| Crystal | Symmetry | System | Theory | Result |
|---|---|---|---|---|
| Sn2Si3Ge5 | R3m | +2.25% shear strain between [0001] and [1-100] | DFT-LDA | ΔE vs. the undeformed cell 1.569 meV atom⁻¹; shear stress 0.967 GPa |
| Al5AsSb4 | R3m | +0.75% shear strain between [0001] and [11-20] | r2SCAN meta-GGA | ΔE vs. the undeformed cell 0.149 meV atom⁻¹; shear stress 0.227 GPa |
| Ga3AlN4 | Amm2 | +1.5% uniaxial strain along [001] | PET-OMat-S (machine-learned potential) | ΔE vs. the undeformed cell 1.441 meV atom⁻¹; tension-positive uniaxial stress 2.750 GPa |
| CdTeMoO6 | P-421m | +3% uniaxial strain along [110], other dimensions held | r2SCAN+rVV10 | ΔE vs. the undeformed cell 5.509 meV atom⁻¹; tension-positive uniaxial stress 4.099 GPa |